At the DFT (PBE) level, tetragonal Nb2WMo2 [I4/mmm] shows a conventional cell volume of 166.7 Å³, a number of formula units Z of 2 and a volume per atom of 16.67 Å³.